Simulation summary

compound  symmetry  system  functional  remark  result
RbKS  Pnma  Rb interstitial (Rb_i), at the chemical potential limit most favorable to the defect  r2SCAN+rVV10 with HSE06 band edges  -  formation energy (charge +1, Fermi level at VBM) -0.93 eV; formation energy (charge 0, Fermi level at VBM) 2.41 eV
HfSnO4  Cmmm  Sn interstitial (Sn_i), at the chemical potential limit most favorable to the defect  r2SCAN with HSE06 band edges  further charges may be stable  formation energy (charge +4, Fermi level at VBM) -5.96 eV; formation energy (charge +3, Fermi level at VBM) -2.69 eV; formation energy (charge 0, Fermi level at VBM) 7.11 eV